r2SCAN run on V2CrIrN (P4/mmm) finished: plasma frequency = 2.81 eV, rms Fermi velocity = 2.43 ×10⁵ m/s, resistivity times mean free path = 17.2 ×10⁻¹⁶ Ω m², lowest plasma frequency = 2.54 eV, highest plasma frequency = 3.30 eV, resistivity times mean free path along best axis = 13.2 ×10⁻¹⁶ Ω m²
r2SCAN run on CaIn6Pd (P4/mmm) finished: plasma frequency = 5.33 eV, rms Fermi velocity = 9.46 ×10⁵ m/s, resistivity times mean free path = 17.5 ×10⁻¹⁶ Ω m², lowest plasma frequency = 4.96 eV, highest plasma frequency = 5.50 eV, resistivity times mean free path along best axis = 16.4 ×10⁻¹⁶ Ω m²
r2SCAN run on In5Pd6Ti (Cmmm) finished: plasma frequency = 3.77 eV, rms Fermi velocity = 4.60 ×10⁵ m/s, resistivity times mean free path = 18.2 ×10⁻¹⁶ Ω m², lowest plasma frequency = 2.78 eV, highest plasma frequency = 4.44 eV, resistivity times mean free path along best axis = 13.7 ×10⁻¹⁶ Ω m²
r2SCAN run on CoMnZn4 (C2/m) finished: plasma frequency = 2.96 eV, rms Fermi velocity = 3.73 ×10⁵ m/s, resistivity times mean free path = 22.7 ×10⁻¹⁶ Ω m², lowest plasma frequency = 2.36 eV, highest plasma frequency = 3.78 eV, resistivity times mean free path along best axis = 15.5 ×10⁻¹⁶ Ω m²
r2SCAN run on Ca8Mg2Ir (C2/m) finished: plasma frequency = 2.80 eV, rms Fermi velocity = 3.40 ×10⁵ m/s, resistivity times mean free path = 23.3 ×10⁻¹⁶ Ω m², lowest plasma frequency = 2.59 eV, highest plasma frequency = 3.08 eV, resistivity times mean free path along best axis = 19.2 ×10⁻¹⁶ Ω m²
r2SCAN run on Ir4SnTiZn2 (P4/mmm) finished: plasma frequency = 3.78 eV, rms Fermi velocity = 5.69 ×10⁵ m/s, resistivity times mean free path = 21.8 ×10⁻¹⁶ Ω m², lowest plasma frequency = 3.27 eV, highest plasma frequency = 4.64 eV, resistivity times mean free path along best axis = 13.2 ×10⁻¹⁶ Ω m²
r2SCAN run on cobalt monophosphide (Cmc2_1) finished: plasma frequency = 1.60 eV, rms Fermi velocity = 1.64 ×10⁵ m/s, resistivity times mean free path = 33.7 ×10⁻¹⁶ Ω m², lowest plasma frequency = 1.19 eV, highest plasma frequency = 1.89 eV, resistivity times mean free path along best axis = 24.7 ×10⁻¹⁶ Ω m²
r2SCAN run on Au3BiCa2 (Pmm2) finished: plasma frequency = 4.93 eV, rms Fermi velocity = 8.29 ×10⁵ m/s, resistivity times mean free path = 18.1 ×10⁻¹⁶ Ω m², lowest plasma frequency = 4.34 eV, highest plasma frequency = 5.84 eV, resistivity times mean free path along best axis = 15.4 ×10⁻¹⁶ Ω m²
r2SCAN run on Mn5Sb (Cmmm) finished: plasma frequency = 3.46 eV, rms Fermi velocity = 3.28 ×10⁵ m/s, resistivity times mean free path = 14.7 ×10⁻¹⁶ Ω m², lowest plasma frequency = 2.47 eV, highest plasma frequency = 3.92 eV, resistivity times mean free path along best axis = 11.9 ×10⁻¹⁶ Ω m²
r2SCAN run on CoPdPt (C2/m) finished: plasma frequency = 5.76 eV, rms Fermi velocity = 4.82 ×10⁵ m/s, resistivity times mean free path = 8.45 ×10⁻¹⁶ Ω m², lowest plasma frequency = 5.31 eV, highest plasma frequency = 6.32 eV, resistivity times mean free path along best axis = 7.00 ×10⁻¹⁶ Ω m²
r2SCAN run on ordered YMg0.8Zn0.2 (P4/mmm) finished: plasma frequency = 3.03 eV, rms Fermi velocity = 3.27 ×10⁵ m/s, resistivity times mean free path = 20.1 ×10⁻¹⁶ Ω m², lowest plasma frequency = 2.94 eV, highest plasma frequency = 3.07 eV, resistivity times mean free path along best axis = 19.3 ×10⁻¹⁶ Ω m²
r2SCAN run on B4MgSc (P6/mmm) finished: plasma frequency = 4.68 eV, rms Fermi velocity = 7.31 ×10⁵ m/s, resistivity times mean free path = 16.4 ×10⁻¹⁶ Ω m², lowest plasma frequency = 3.61 eV, highest plasma frequency = 5.14 eV, resistivity times mean free path along best axis = 13.5 ×10⁻¹⁶ Ω m²
r2SCAN run on Au7Mn (Fm-3m) finished: plasma frequency = 5.94 eV, rms Fermi velocity = 8.29 ×10⁵ m/s, resistivity times mean free path = 12.2 ×10⁻¹⁶ Ω m²
r2SCAN run on NSc2 (R-3m) finished: plasma frequency = 2.57 eV, rms Fermi velocity = 3.00 ×10⁵ m/s, resistivity times mean free path = 23.6 ×10⁻¹⁶ Ω m², lowest plasma frequency = 0.56 eV, highest plasma frequency = 3.12 eV, resistivity times mean free path along best axis = 16.0 ×10⁻¹⁶ Ω m²
r2SCAN run on Pd4Th3 (R-3) finished: plasma frequency = 2.59 eV, rms Fermi velocity = 2.90 ×10⁵ m/s, resistivity times mean free path = 23.3 ×10⁻¹⁶ Ω m², lowest plasma frequency = 2.31 eV, highest plasma frequency = 3.07 eV, resistivity times mean free path along best axis = 17.7 ×10⁻¹⁶ Ω m²
r2SCAN run on CrSb2Ti5 (I4/mcm) finished: plasma frequency = 2.21 eV, rms Fermi velocity = 2.10 ×10⁵ m/s, resistivity times mean free path = 23.8 ×10⁻¹⁶ Ω m², lowest plasma frequency = 1.75 eV, highest plasma frequency = 2.92 eV, resistivity times mean free path along best axis = 13.9 ×10⁻¹⁶ Ω m²
r2SCAN run on Cr2MgMnSe6 (R3) finished: plasma frequency = 0.32 eV, rms Fermi velocity = 1.78 ×10⁵ m/s, resistivity times mean free path = 953 ×10⁻¹⁶ Ω m², lowest plasma frequency = 0.32 eV, highest plasma frequency = 0.33 eV, resistivity times mean free path along best axis = 928 ×10⁻¹⁶ Ω m²
r2SCAN run on Ni5Sr2Zn12 (R-3m) finished: plasma frequency = 3.70 eV, rms Fermi velocity = 4.28 ×10⁵ m/s, resistivity times mean free path = 16.2 ×10⁻¹⁶ Ω m², lowest plasma frequency = 3.05 eV, highest plasma frequency = 4.75 eV, resistivity times mean free path along best axis = 10.5 ×10⁻¹⁶ Ω m²
r2SCAN run on Ti3Zn2N (P4132) finished: plasma frequency = 2.17 eV, rms Fermi velocity = 1.70 ×10⁵ m/s, resistivity times mean free path = 22.5 ×10⁻¹⁶ Ω m², spin polarisation of current = 51 %
r2SCAN run on Al2Pd8Se (P4/mmm) finished: plasma frequency = 2.92 eV, rms Fermi velocity = 4.35 ×10⁵ m/s, resistivity times mean free path = 29.5 ×10⁻¹⁶ Ω m², lowest plasma frequency = 2.83 eV, highest plasma frequency = 3.10 eV, resistivity times mean free path along best axis = 27.7 ×10⁻¹⁶ Ω m²
r2SCAN run on Au2PtSc8 (C2/m) finished: plasma frequency = 1.12 eV, rms Fermi velocity = 1.76 ×10⁵ m/s, resistivity times mean free path = 74.1 ×10⁻¹⁶ Ω m², lowest plasma frequency = 0.71 eV, highest plasma frequency = 1.29 eV, resistivity times mean free path along best axis = 53.7 ×10⁻¹⁶ Ω m²
r2SCAN run on Ga2HfRh5Y2 (P4/mbm) finished: plasma frequency = 3.76 eV, rms Fermi velocity = 5.16 ×10⁵ m/s, resistivity times mean free path = 18.8 ×10⁻¹⁶ Ω m², lowest plasma frequency = 2.24 eV, highest plasma frequency = 5.69 eV, resistivity times mean free path along best axis = 8.41 ×10⁻¹⁶ Ω m²
r2SCAN run on CaLa5Mg6 (Cmmm) finished: plasma frequency = 2.24 eV, rms Fermi velocity = 2.47 ×10⁵ m/s, resistivity times mean free path = 26.5 ×10⁻¹⁶ Ω m², lowest plasma frequency = 2.09 eV, highest plasma frequency = 2.31 eV, resistivity times mean free path along best axis = 23.3 ×10⁻¹⁶ Ω m²
r2SCAN+rVV10 run on Ge4P3 (R-3m) finished: plasma frequency = 5.48 eV, rms Fermi velocity = 9.21 ×10⁵ m/s, resistivity times mean free path = 16.2 ×10⁻¹⁶ Ω m², lowest plasma frequency = 3.94 eV, highest plasma frequency = 6.10 eV, resistivity times mean free path along best axis = 13.6 ×10⁻¹⁶ Ω m²